Simulation summary

Sr2SnGe3 in Pnma was studied in r2SCAN, where its Fermi-level density of states equals 0.26 per eV per atom.

Within HSE06, lanthanum silver oxysulfide in P4/nmm is found to have a theoretical smallest direct gap of 2.41 eV.